At the DFT (r2SCAN) level, Co1 Fe1 Si2 (P21) shows a unit cell volume of 85.60 Å³ and a number of formula units Z of 2.
According to DFT (r2SCAN), ScInO3 (Cm) has a unit cell volume (Z = 4) of 251.9 Å³.
According to PET-OMAD-S (machine-learned potential), strontium trisulfide (P-421m) has a unit cell volume of 170.4 Å³ and a number of atoms in the cell of 8.
According to PET-OMat-S+D3(BJ) (machine-learned potential), Be1 S2 Te2 Zn3 (Amm2) has a unit cell volume (Z = 2) of 352.5 Å³.
According to SevenNet-l3i5 (machine-learned potential), Ta2WNbP4 (P-6m2) has a unit cell volume (Z = 1) of 125.2 Å³ and a volume per atom of 15.65 Å³.
According to rSCAN, Ga1 W3 (Pm-3n) has a unit cell volume of 120.8 Å³ and a number of formula units Z of 2.
At the hybrid DFT (HSE06) level, aluminum nitride (P42/mnm) shows a unit cell volume of 86.35 Å³ and a number of atoms in the cell of 8.
At the DFT (r2SCAN) level, Ge1 N4 Nb2 (P41212) shows a unit cell volume of 320.0 Å³, a number of formula units Z of 4 and a volume per atom of 11.43 Å³.
At the DFT (r2SCAN) level, Ag1 Cd2 F3 Na2 O2 (I4mm) shows a unit cell volume (Z = 2) of 263.2 Å³.
According to revPBE+D3(BJ), Cd1 F8 Zn3 (C2/m) has a unit cell volume of 312.7 Å³ and a number of formula units Z of 2.
According to r²SCAN+SOC, Ba2 Cu1 Ir1 (R3m) has a unit cell volume (hexagonal axes, Z = 3) of 424.0 Å³.
At the r²SCANh level, inverse spinel nickel ferrite (Imma) shows a unit cell volume of 286.7 Å³ and a number of formula units Z of 4.